CaLuS₂ (P4/mmm) by PET-OMAD-S (machine-learned potential) -> G_VRH 36.58 GPa, modulus of elasticity (Hill average) 94.22 GPa, stiffness matrix element C11 116.2 GPa, stiffness matrix element C12 89.04 GPa, stiffness matrix element C13 21.61 GPa, stiffness matrix element C33 169.7 GPa
Y₅GaS₄ (I4/m) by DFT-r2SCAN -> elastic stiffness C11 186 GPa, elastic stiffness C12 41.8 GPa, elastic stiffness C13 25.4 GPa, elastic stiffness C33 212 GPa, elastic stiffness C44 40.3 GPa, elastic stiffness C66 56.3 GPa
LiHS (Pmc2₁) by TASK -> hole eff. mass (directional harmonic avg.) 1.159 m₀
Ag2MnInSe4 (I-4) by r2SCAN+rVV10 -> upper limit of the phonon spectrum 243 cm^-1, arithmetic mean of the phonon frequencies 127 cm^-1, first-moment Debye temperature 244 K, width of the widest forbidden frequency range between phonon bands 23 cm^-1, zero-point vibrational energy 23.6 meV per atom, c_V(298 K) 0.273 J/g·K
Ce₃ONSe₂ (C2/m) by DFT-r2SCAN -> V_zz at the O nucleus -1.32 ×10²¹ V/m², EFG asymmetry parameter η at the O site 0.53, O quadrupolar coupling constant C_Q (absolute value) 0.815 MHz, O NQR frequency ν_NQR (highest line) 0.233 MHz, V_zz at the N nucleus -0.96 ×10²¹ V/m², EFG asymmetry parameter η at the N site 0.15
K₃Hg₁₁ (Immm) by DFT-r2SCAN -> N(E_F) 0.32 per eV per atom
MgGeN2O8 (C2/m) by MACE-MPA-0+D3(BJ) (machine-learned potential) (remark: doubtful: it relaxed to a cell whose proportions differ from the given one's by over 8%) -> lowest ω_opt(Γ) (< 0 if imaginary) -458.9 cm^-1
AgCuSF₆ (P1) by r2SCAN+rVV10 -> crystallographic density D_x 4.41 g cm⁻³, decomposition energy (negative if stable) 26 meV per atom, cohesive energy E_c 3.37 eV per atom
TaN(10-10) [P-6m2] on a monoclinic Y₂SiO₅(10-1) substrate by r2SCAN+rVV10 (remark: this method failed a lab check: work of separation) -> interfacial work of separation 0.967 J/m2
ZrTiO₄ (P2/c), Hᵢ center by DD-RSH-CAM -> donor level (+1/0) above E_v 4.16 eV, acceptor level (0/−1) above E_v 5.25 eV
Ge(SO₄)₂ (C2/c) by r2SCAN+rVV10 and r2SCAN -> Raman shift of the strongest line 322 cm^-1, percentage of the total Raman spectral area in the strongest line 26, differential Raman cross section per unit volume of the strongest line 100 ×10⁻⁹ per cm per sr, spectrally integrated Raman efficiency (all bands) 380 ×10⁻⁹ per cm per sr, isotropic average of the electronic dielectric tensor 2.50
K2NiF4-type Ba₂RuO₄ (I4/mmm) by r2SCAN, with independent particles -> imaginary part of the film's refractive index at 365 nm 0.73, film refractive index at 365 nm 2.28
Ag₇AuTa₄Nb₄O₂₄ (I4mm) by DFT-HSE06 -> volume per atom 12 Å³ per atom
AgHf₄N₃ (R-3m) by DFT-r2SCAN -> interband contribution to ε_2 at 0.5 eV 80, interband contribution to ε_2 at 0.75 eV 102, interband contribution to ε_2 at 1 eV 59, interband contribution to ε_2 at 1.25 eV 33, interband contribution to ε_2 at 1.5 eV 26, interband contribution to ε_2 at 2 eV 17
HgSb2 (I4122) by DFT-r2SCAN -> volume per atom 33 Å³ per atom
Cs₂MoBrCl₆ (P-1) by r2SCAN+U+rVV10 -> m_e* (DOS) 6.6 m₀, effective DOS N_c (T = 300 K) 4.2e+20 cm⁻³, gap to the next-higher conduction band in the same spin channel 0.00 eV, separation between E_c↑ and E_c↓ 1.21 eV, hole effective mass m_h* 2.4 m₀, valence band DOS mass 1.9 m₀
beta-CaB₄O₇ by DFT-r2SCAN (remark: signs depend on the cell's orientation) -> SHG coefficient d33 -1.43 pm/V, SHG coefficient d31 0.93 pm/V, SHG coefficient d32 0.68 pm/V
RuSiP3O11 (R-3c), at 300 K by DFT-r2SCAN -> frequency at 50% cumulative lattice thermal conductivity 58 cm^-1, frequency at 90% cumulative lattice thermal conductivity 160 cm^-1
GdS₂ (P2₁/c) by DFT-r2SCAN -> gadolinium phonon band centre 104 cm^-1, sulfur phonon band centre 237 cm^-1
MoCrGaC (P6₃mc) by DFT-r2SCAN -> worst-axis ρ_0λ 135 ×10⁻¹⁶ Ω m²
TaNb₃Mo₃Al (R3) by PET-OMAD-S (machine-learned potential) -> lowest ω_opt(Γ) (< 0 if imaginary) 109.8 cm^-1
KYMgCl₆ (P-31c) by r2SCAN+rVV10 shifted to the HSE06 gap -> direct-transition absorption onset at α = 1 × 10⁴ cm⁻¹ 6.74 eV, calculated absorption edge offset above E_g 0.08 eV, direct-transition absorption onset at α = 10 × 10⁴ cm⁻¹ 6.84 eV, α_dir(589 nm) 0.00 per μm, maximum theoretical PV efficiency for a 0.5-micrometer-thick absorber (direct absorption only) 0.0 %
AgBi₂InS₅ (Cmc2₁), Dy(Bi) center, site 4a at 0 0.35 0.28, in the growth that favours it most by r2SCAN with HSE06 band edges (remark: further charges may be stable) -> defect formation energy of the +2 charge state for E_F at the valence band edge 0.68 eV, defect formation energy of the 0 charge state for E_F at the valence band edge 0.59 eV, defect formation energy of the -2 charge state for E_F at the valence band edge 3.92 eV
Co₃RhSn₃Ge₃Te₆ (R-3), temperature: 300, carriers: electrons, doping: 19 by r2SCAN's bands with HSE06's correction to the gap (with spin-orbit coupling) -> calculated band-gap energy (incl. SOC) 0.92 eV